Simulation summary

formula; symmetry; theory; electron λ_mfp (300 K, r2SCAN) [nm]
Ti4NbN4; I4/m, tetragonal; phonons alone in r2SCAN, at 300 K; 4.1